First-principles data

Cu$_{4}$Sn$_{3}$Sb (space group #156) / r2SCAN+rVV10 / magnetic moment: 0.00 μB per formula unit
MgZn$_{4}$S$_{5}$ (space group #156) / r2SCAN / total spin moment per formula unit: 0.00 μB